formula  space group  functional  remark  result
orthorhombic Cs2TeO4  Pnma, orthorhombic  HSE06+D3  -  unit cell volume (Z = 4) 644.6 Å³
BaScO6I  P312  SevenNet-0 (machine-learned potential)  -  cell volume V (9 atoms) 146.7 Å³
C15 Al2Pu  -  DFT-PBEsol  not the ground state  unit-cell volume (Z = 8) 460.3 Å³; volume per atom 19.18 Å³
TaNi4P2  P42/mnm  DFT (r2SCAN)  -  unit-cell volume 161.1 Å³; number of formula units Z 2; volume per atom 11.51 Å³
cubic RhFe7Re4Si4  P-43m, cubic  DFT-PBEsol  -  conventional cell volume 191.4 Å³; number of atoms in the cell 16; volume per atom 11.96 Å³
tetragonal ZrTi4  I4/m, tetragonal  rev-vdW-DF2  -  cell volume V 180.3 Å³; number of formula units Z 2; volume per atom 18.03 Å³
monoclinic VUCl6  C2/m, monoclinic  r2SCAN+U+rVV10  -  unit cell volume 415.7 Å³; number of atoms in the cell 16
triclinic Mo3Cs8AsO16  P-1, triclinic  r2SCAN+U  -  unit cell volume (Z = 2) 1297 Å³; volume per atom 23.16 Å³
orthorhombic GaLiS2  -  DFT-PBEsol  -  unit-cell volume 316.5 Å³; number of atoms in the cell 16
SrCaSi  P4/nmm  DFT (r2SCAN)  -  conventional cell volume (Z = 2) 187.9 Å³; volume per atom 31.32 Å³
cubic Mg3P2  Pn-3m, cubic  DFT-PBEsol  -  unit cell volume (10 atoms) 220.8 Å³
SnGeS4  P-42c  DFT (LDA)  -  volume of the conventional unit cell (12 atoms) 280.1 Å³
rhombohedral Cr11KO17  R3m, rhombohedral  PBE+U  -  volume of the unit cell (hexagonal axes) 1123 Å³; number of formula units Z 3; volume per atom 12.91 Å³
orthorhombic SnPbCs2I4Br2  Pmmm, orthorhombic  SevenNet-l3i5 (machine-learned potential)  -  volume of the conventional unit cell (10 atoms) 479.7 Å³; volume per atom 47.97 Å³
orthorhombic Ge2SSe  Pmmn, orthorhombic  MACE-MPA-0 (machine-learned potential)  -  unit cell volume 178.7 Å³; number of atoms in the cell 8
SnTiO4  Pmn21  SevenNet-l3i5 (machine-learned potential)  -  unit cell volume 139.9 Å³; number of atoms in the cell 12; volume per atom 11.66 Å³